{"formula": "Sr₂NiV₁₁O₂₂", "sg": "Pm, No. 6", "xc": "r2SCAN+U", "energy above hull [meV/atom]": 29, "density [g/cm³]": 4.99}
{"formula": "Li2AlO(BO3)", "sg": "P21/c", "xc": "r2SCAN", "rms displacement along one axis at 298 K (Li) [Å]": 0.112, "rms displacement along one axis at 298 K (Al) [Å]": 0.076, "rms displacement along one axis at 298 K (B) [Å]": 0.081, "rms displacement along one axis at 298 K (O) [Å]": 0.093}
{"formula": "Hf₅VSb₂", "sg": "I4/mcm, No. 140", "xc": "r2SCAN", "mean interband ε2 from 800 to 2500 nm": 29}
{"formula": "Cs2P3Se6", "sg": "P21/c", "xc": "r2SCAN+rVV10 shifted to the HSE06 gap", "computed onset above band gap [eV]": 0.27, "onset of direct absorption at 10 per μm [eV]": 2.87, "direct absorption at 589 nm [per μm]": 0.00, "efficiency of an ideal solar cell 0.5 μm thick by direct absorption [%]": 12.6}
{"formula": "Y₁₂Ni₆Sn", "sg": "Im3̄, No. 204", "xc": "r2SCAN", "electrons per atom (filled shells, Sn 5p)": 3.3, "band centre from the Fermi level (filled shells, Sn 5p) [eV]": -2.12}
{"formula": "Ti₂Pd₂InSb", "sg": "I4̄2d, No. 122", "xc": "r2SCAN shifted to the HSE06 gap", "refractive index at long wavelengths": 4.71, "electronic permittivity": 22.2, "refractive index at 589 nm": 3.93, "birefringence at long wavelengths": 0.003, "birefringence at 589 nm": 0.249, "onset of direct absorption at 1 per μm [eV]": 0.98}
{"formula": "SrCu₂GeS₄", "sg": "P3₂21, No. 154", "case": "(101̄0)-oriented surface, top layer half a layer of S, then Ge, from the bulk band edges", "xc": "r2SCAN", "surface ionization energy [eV]": 4.93}
{"formula": "SrMg₃Ga₂", "sg": "C2/m, No. 12", "case": "(100)-oriented surface", "xc": "r2SCAN", "work function [eV]": 3.41}
{"formula": "CaFeRuGe₂", "sg": "I4̄m2, No. 119", "xc": "r2SCAN+SOC", "magnetic anisotropy constant [MJ/m³]": 0.66, "magnetic anisotropy energy [meV per magnetic atom]": 0.36, "magnetic anisotropy field [T]": 4.9, "magnetic hardness parameter": 2.70, "bound on the energy product [kJ/m³]": 23, "spin magnetisation [T]": 0.34}
{"formula": "AlSc4N5", "sg": "I4/m", "xc": "PBEsol", "remark": "without LO-TO splitting", "highest zone-center phonon [cm⁻¹]": 593}
{"formula": "TiTaVRh", "sg": "P4mm, No. 99", "xc": "r2SCAN", "magnetic moment [μB per atom]": 0.00}
{"formula": "TiNiIr", "sg": "P6₃/mmc, No. 194", "xc": "r2SCAN", "unscreened plasma energy of free electrons [eV]": 4.24, "least unscreened plasma energy over polarisations [eV]": 3.99, "lowest plasmon [eV]": 8.10, "sunlight absorbed by an opaque piece [%]": 43, "daylight through a 10 nm film [%]": 15, "width of hyperbolic range [eV]": 0.00}